HSE06 run on double perovskite MoNiBa2O6 [Fm-3m, No. 225], temperature: 300 finished: four-phonon scattering fraction for heat-carrying phonons at 300 K (BTE, HSE06) = 8.1 %, phonon mean-free-path at a normalised accumulated thermal conductivity of 0.5 at 300 K (Peierls–Boltzmann equation, HSE06) = 27.9 nm
HSE06 run on GeV3O9 [P4212, No. 90], temperature: 300 finished: four-phonon scattering fraction for heat-carrying phonons at 300 K (BTE, HSE06) = 15.6 %, phonon mean-free-path at a normalised accumulated thermal conductivity of 0.5 at 300 K (Peierls–Boltzmann equation, HSE06) = 22.5 nm, κL enhancement of the isotopically pure crystal over natural abundance at 300 K in HSE06 = 0.61 %